Computed values

r²SCAN+U gives the (1 2 1) facet of perovskite CrHoO₃ (remark: 4f levels left out) a surface ionization potential (IP) of 5.36 eV.
r²SCAN with HSE06 band edges gives the WSi₂/CdTe(110) interface (remark: this method failed a lab check: a barrier's change between two contacts on one III–V crystal; this method failed a lab check: a barrier's change between two nitrides or other such compounds on Si or Ge) an electron Schottky barrier of 0.31 eV and a hole Schottky barrier of 0.93 eV.
r²SCAN+rVV10 gives RbAsS₃ [P2₁, no. 4] a normalized first moment of the occupied S 3p projected density of states about the VBM of -2.68 eV.
r²SCAN+U gives CuCa₂BaF₈ [P-1, no. 2] an EFG Vzz (Ba) of -17.1 ×10²¹ V/m², a ηQ(Ba) of 0.93, a magnitude of CQ(Ba) of 97.6 MHz, a highest pure quadrupole resonance frequency of barium of 55.5 MHz, an EFG Vzz (Ca) of 1.81 ×10²¹ V/m² and a ηQ(Ca) of 0.71.
r²SCAN+rVV10 gives MoTe [C2/m, no. 12] a total magnetic moment per atom of 0.00 Bohr magnetons per atom.
r²SCAN gives GaInHfSc [P4mm, no. 99] an EFG Vzz (Ga) of -9.81 ×10²¹ V/m², a ηQ(Ga) of 0.00, a magnitude of CQ(Ga) of 40.6 MHz and a highest pure quadrupole resonance frequency of gallium of 20.3 MHz.
rev-vdW-DF2 gives SnMoSe₄ [Pmmn, no. 59] a calculated band gap Eg of 0.00 eV.
r²SCAN gives the (1 1 1) facet of AlIrOsTi [F-43m, no. 216] (remark: may be polar) an E_surf of 3.45 J m-2.